Calculated properties

formula; space group; system; method; remark; result
Tl2HSCl; P4mm; -; r2SCAN+SOC; -; orientationally averaged effective hole mass (harmonic average) 0.371 m0
Au2 Ga1 Hf2 In1; R3m, rhombohedral; 1 + 1 superlattice; r²SCAN; doubtful; orientationally averaged effective hole mass (harmonic average) 0.510 m0
C7H8O; P2_1, monoclinic; -; rVV10; -; orientationally averaged effective hole mass (harmonic average) 2.256 m0
Ge6SSe2Te3; C2/m; -; LDA; doubtful: the gap is so narrow that the bands may be inverted; orientationally averaged effective hole mass (harmonic average) 0.036 m0
Ge1 Mg1 O2; P6_3mc, hexagonal; -; LDA; doubtful; orientationally averaged effective hole mass (harmonic average) 1.254 m0
Pt1 Ta1 Tl1; F-43m, cubic; -; MS2; -; orientationally averaged effective hole mass (harmonic average) 0.570 m0
Br6 K2 Si1; I4/m, tetragonal; -; GGA-PBEsol; doubtful; orientationally averaged effective hole mass (harmonic average) 1.218 m0
Mg1 Mo2 O8 Zn1; P2, monoclinic; +1.5% shear strain between [010] and [001]; GGA-PBEsol; doubtful; orientationally averaged effective hole mass (harmonic average) 2.294 m0
C7H3ClN2O2; P-1, triclinic; at 1.5 GPa; r2SCAN+D3(BJ); doubtful; orientationally averaged effective hole mass (harmonic average) 3.832 m0
Zn5NiV4O16; C2/m; -; r²SCAN; doubtful; orientationally averaged effective hole mass (harmonic average) 5.059 m0
Al4 In1 P4 Sb1; Imm2, orthorhombic; -; r²SCAN; -; "orientationally averaged effective hole mass (harmonic average) 0.337 m0; G_Hill 42.30 GPa; Hill Young's modulus E_H 107.6 GPa; ν_H 0.271; empirically estimated Vickers hardness 6.388 GPa"
Pb3GeO5; P-43m; -; r²SCAN; -; orientationally averaged effective hole mass (harmonic average) 0.719 m0
Ba1 Bi1 Li1; P-6m2, hexagonal; -; GGA-PBEsol; -; "orientationally averaged effective hole mass (harmonic average) 0.077 m0; G_Hill 19.92 GPa; Hill Young's modulus E_H 48.62 GPa; elastic constant C11 62.58 GPa; elastic constant C12 16.46 GPa"
MgGaAlS2Te2; P1; -; AK13; -; orientationally averaged effective hole mass (harmonic average) 1.696 m0
Cu1 La2 Li1 O2 Te2; P-4m2, tetragonal; -; rMS-RPBEl; -; orientationally averaged effective hole mass (harmonic average) 0.490 m0
ScInAl2N4; Cmmm; -; SCAN+rVV10; doubtful; orientationally averaged effective hole mass (harmonic average) 0.507 m0